{"formula": "CaZrSe3", "sg": "P63/mmc", "xc": "r2SCAN+rVV10", "PDOS(E_F) of calcium 3d orbitals per eV per atom of Ca": 0.008, "PDOS(E_F) of zirconium 4d orbitals per eV per atom of Zr": 0.095, "PDOS(E_F) of selenium 4p orbitals per eV per atom of Se": 0.11}